compound	symmetry	functional	calculated lowest direct bandgap [eV]	calculated fundamental gap including spin–orbit effects [eV]
C4N5S3Cl3	P21/m, no. 11	HSE	2.41	2.28